formula & space group & functional & energy span from the hole-doping limit to the electron-doping limit [eV] \\
\hline
LiTlZn2S4 & I-42m & derived from HSE06, and from the study of doping limits (r²SCAN+rVV10, against HSE06's band edges) & 0.73 \\